Calculated properties

CsRbSeF6 (P3m1) was studied in DFT (r2SCAN), where its nearest neighbours (Se–F) equals 1.87 Å, its nearest neighbours (Rb–F) equals 2.97 Å and its nearest neighbours (Cs–F) equals 3.12 Å.